Calculated properties

a-(HfO2)0.889(La2O3)0.111 was studied in r2SCAN+rVV10 (remark: a learned potential made the glass), where its ion-clamped dielectric constant equals 4.30 and its static relative permittivity equals 21.2.

Within r2SCAN+rVV10, a-(HfO2)0.699(MgO)0.208(Nb2O5)0.055(Al2O3)0.038 (remark: a learned potential made the glass) is found to have an ion-clamped dielectric constant of 4.19 and a static relative permittivity of 19.1.

Within r2SCAN+rVV10, amorphous Ge36Se32Te32 (remark: a learned potential made the glass) is found to have an ion-clamped dielectric constant of 10.7 and a static relative permittivity of 18.2.

amorphous As27Ge15Se43Te15 was studied in r2SCAN+rVV10 (remark: a learned potential made the glass), where its ion-clamped dielectric constant equals 8.60 and its static relative permittivity equals 12.6.

a-(Al2O3)0.418(HfO2)0.582 was studied in r2SCAN+rVV10 (remark: a learned potential made the glass), where its ion-clamped dielectric constant equals 3.56 and its static relative permittivity equals 13.6.

Within r2SCAN+rVV10, amorphous Si61H34C5 at 2.059 g/cm³ (remark: a learned potential made the glass; the alloy has partly unmixed) is found to have an ion-clamped dielectric constant of 12.4 and a static relative permittivity of 13.7.

Within r2SCAN+rVV10, a-Si0.4Y0.32Al0.28O1.389N0.208 (remark: a learned potential made the glass) is found to have an ion-clamped dielectric constant of 3.14 and a static relative permittivity of 10.3.

a-(SiO2)0.663(SrO)0.301(Al2O3)0.036 was studied in r2SCAN+rVV10 (remark: a learned potential made the glass), where its ion-clamped dielectric constant equals 2.46 and its static relative permittivity equals 6.81.

Within r2SCAN+rVV10, a-(Al2O3)0.667(MgO)0.233(ZrO2)0.1 (remark: a learned potential made the glass) is found to have an ion-clamped dielectric constant of 2.91 and a static relative permittivity of 9.36.

Within r2SCAN+rVV10, a-(ZrO2)0.39(TeO2)0.61 (remark: a learned potential made the glass) is found to have an ion-clamped dielectric constant of 4.35 and a static relative permittivity of 17.3.